{"compound": "SrAuZn2Ga", "space_group": "Imm2", "method": "HSE06 hybrid DFT", "unit cell volume [Å³]": 213.5, "number of formula units Z": 2, "volume per atom [Å³]": 21.35}
{"compound": "Cr8O21", "space_group": "P-1", "method": "r2SCAN+U", "unit cell volume [Å³]": 406.0, "number of atoms in the cell": 29}
{"compound": "RbTlSc2S4", "space_group": "P-6m2", "method": "HSEsol", "unit cell volume [Å³]": 183.6, "number of formula units Z": 1, "volume per atom [Å³]": 22.95}
{"compound": "Cu3PSb", "space_group": "P-6m2", "method": "PBE+D3", "unit cell volume (Z = 1) [Å³]": 94.41}